Calculated properties

Q: What does r²SCAN give for the (02-21) surface of V-Co-Ni compound VCo2Ni (R-3m)?
A: The surface energy is 2.6 J/m².

Experimentally, NaIO4 (I41/a) has a formation enthalpy of -429.3 kJ/mol (298.15 K).
Task: estimate the r2SCAN, corrected for spin-orbit coupling result for scheelite-type NaIO4 (I41/a).
Answer: energy of formation -0.7 eV per atom

Task: estimate the r²SCAN result for Sr2MgPd4Si3 (strontium magnesium palladium silicide) (P-4m2).
Answer: states at the Fermi level 0.52 per eV per atom

Q: What does r2SCAN+rVV10 give for SeS (P212121)?
A: The elastic constant (C11) is 29.0 GPa, the elastic constant (C12) is 8.3 GPa, the elastic constant (C13) is 6.1 GPa, the elastic constant (C22) is 21.7 GPa, the elastic constant (C23) is 10.1 GPa and the elastic constant (C33) is 17.3 GPa.

Task: estimate the r²SCAN result for the Zr-Co-Ni compound Zr6Co2Ni (Immm).
Answer: computed band gap 0.0 eV

Q: What does r²SCAN give for FeAsTe (P21)?
A: The electron mass (at 3° from the normal to the bc plane) is 2.2 m_e, the electron mass (at 3° from c) is 3.2 m_e and the electron mass (along b) is 3.7 m_e.

Q: What does r²SCAN give for the Co-Ir compound CoIr (Pmmn)?
A: The energy of formation is 0.1 eV per atom.

Q: What does GGA-PBEsol give for TiAgAl (P63/mmc)?
A: The volume is 16 Å³ per atom.

Q: What does r²SCAN give for Y5GeP4 (I4/m) (remark: metallic, and in good metals electrons carry most of the heat)?
A: The bulk over shear modulus is 1.70, the longitudinal sound speed is 5.76 km/s, the transverse sound speed is 3.30 km/s, the mean sound speed is 3.67 km/s, the Debye temperature is 382 K and the minimum lattice thermal conductivity is 0.84 W/(m K).

Q: What does r²SCAN give for Ca2Zn6Al (P-3m1)?
A: The plasma frequency is 5.28 eV, the rms Fermi velocity is 7.38 ×10⁵ m/s, the resistivity times mean free path is 14.2 ×10⁻¹⁶ Ω m², the lowest plasma frequency is 5.14 eV, the highest plasma frequency is 5.55 eV and the resistivity times mean free path along best axis is 12.8 ×10⁻¹⁶ Ω m².

Task: estimate the r2SCAN shifted to the HSE06 gap result for K3EuF7 (Cm).
Answer: refractive index at long wavelengths 1.69, electronic permittivity 2.87, refractive index at 589 nm 1.51, birefringence at long wavelengths 0.110, birefringence at 589 nm 0.698 and onset of direct absorption at 1 per μm 1.22 eV

Task: estimate the r2SCAN+rVV10 result for AgKRbSeCl (Cmc21).
Answer: net moment 0.0 μB per atom

Task: estimate the r²SCAN result for SrPd3Ga9 (C2/m).
Answer: electrons per atom (filled shells, Pd 4d) 9.3, band centre from the Fermi level (filled shells, Pd 4d) -3.78 eV, electrons per atom (filled shells, Ga 4s) 1.1, band centre from the Fermi level (filled shells, Ga 4s) -6.38 eV, electrons per atom (filled shells, Ga 4p) 2.1 and band centre from the Fermi level (filled shells, Ga 4p) -4.08 eV

Task: estimate the r²SCAN result for the Hf_Al-C_Al complex in corundum (Al2O3) (remark: C_Al–Hf_Al(-3) has rearranged away from the named sites; the host may rearrange around C_Al–Hf_Al(-3); C_Al–Hf_Al(-4) can rearrange into a lower defect; C_Al–Hf_Al(-4) has rearranged away from the named sites; the host may rearrange around C_Al–Hf_Al(-4); C_Al–Hf_Al(-4) may not be converged).
Answer: transition level above valence band (-3/-4) 5.63 eV

Q: What does r²SCAN give for the (1 1 1) surface of La2CdO4 (lanthanum cadmium oxide) (Fd-3m)?
A: The surface energy is 0.6 J/m².

Task: estimate the AMSET without the carriers' screening of phonons (r2SCAN's bands fitted to HSE06's, with spin-orbit coupling) result for stannite-type ZnCu2SiTe4 (temperature: 600, bands: hse06, carriers: holes, doping: 19).
Answer: mobility of holes at 600 K by AMSET 127 cm²/(V s), mobility of holes at 600 K by AMSET along the second-best axis 122 cm²/(V s), share of polar phonons in the pure crystal's scattering of holes at 600 K 89 %, rate at which polar phonons scatter holes in the pure crystal at 600 K 28.1 per ps, mobility with 10¹⁹ holes per cm³ at 600 K by AMSET 88 cm²/(V s) and conductivity with 10¹⁹ holes per cm³ at 600 K by AMSET 141 S/cm